Simulation summary

With HSE06, we obtain for TaNbVO$_{6}$ (Cm) (two-up, one-down spin sequence) (remark: doubtful: the k-mesh, or the interpolation on it, may be too coarse) an E − E(FM start) of 1.491 meV per V atom.